Ti2Sn3O10 (Cmm2, No. 35), point defect Ga_Sn by the study of a defect (r2SCAN, against HSE06's band edges, with one trapped carrier's self-interaction removed) -> dopant formation energy ΔE_f at E_F = E_VBM + E_g/2 0.44 eV